Computed values

compound; symmetry; case; theory; remark; result; measured
a-(SiO2)0.671(Al2O3)0.092(TiO2)0.173(B2O3)0.064; -; -; r2SCAN+rVV10; "a learned potential made the glass; the cells have voids"; "longitudinal sound velocity 5.52 km s⁻¹; shear wave velocity 3.26 km s⁻¹"; -
YSrRbCl6; P-31c; -; r2SCAN+rVV10; -; "minimum Y–Cl interatomic distance 2.64 Å; minimum Sr–Cl interatomic distance 2.88 Å; minimum Rb–Cl interatomic distance 3.24 Å"; -
CsMnCl3·2H2O; Pcca; -; r2SCAN+U; -; "max. atomic-sphere spin moment m_s 4.28 μB; ΔE (lowest non-altermagnetic order minus lowest altermagnetic order) -0.1 meV per magnetic atom"; ordered moment 4 μB (for Mn, 0 K, neutron diffraction)
SnCuBiSe3; P21/m; -; r2SCAN+rVV10; -; D_calc 6.90 g/cm³; -
Ga2Cu2Sc; P4/nmm; -; r2SCAN; -; "reflectance at 450 nm 45 %; reflectance at 550 nm 45 %; reflectance at 633 nm 52 %; reflectance at 650 nm 53 %"; -
C10H8N8Pt; C2/c; -; r2SCAN+rVV10; -; ΔH_f 0.15 eV per atom; -
rock-salt KBr; -; [111] axis strained uniaxially by +1.5%; PBEsol; -; "strain energy per atom 0.314 meV atom⁻¹; axial stress under uniaxial loading (tensile positive) 0.211 GPa"; -
HfCo2Ge; Fm-3m; -; r2SCAN; -; "D_calc 11.36 g/cm³; E_coh per atom 5.36 eV per atom; D(E_F) 0.17 per eV per atom"; -